First-principles data

When Li4PaO5 [I4/m] is calculated with HSE06 hybrid DFT, the theoretical gap of one spin is 5.57 eV.
We ran HSE06 hybrid DFT on TlCuPuSeS₂ [No. 11] and found that its theoretical gap of one spin is 2.73 eV.
When Cs₃Sr₄F₁₂ [No. 204] is calculated with HSE06 hybrid DFT, the theoretical gap of one spin is 8.61 eV.
We ran HSE06 hybrid DFT on Am₂Br₅ [No. 11] and found that its theoretical gap of one spin is 4.86 eV.